Task: estimate the DFT-PBEsol result for NaSrAu4 [Imm2].
Answer: volume of the conventional unit cell (12 atoms) 270.7 Å³ and volume per atom 22.56 Å³

Q: What does DFT (r2SCAN) give for Al₂SeSi [I4̄2d, tetragonal]?
A: The volume of the conventional unit cell is 374.7 Å³ and the number of atoms in the cell is 16.

Q: What does r2SCAN+rVV10 give for AuOSb [P2₁/m, monoclinic]?
A: The volume of the conventional unit cell (Z = 24) is 1359 Å³ and the volume per atom is 18.87 Å³.

Q: What does DFT (r2SCAN) give for C54 TiGe2 [Fddd]?
A: The volume of the conventional unit cell is 380.2 Å³ and the number of formula units Z is 8.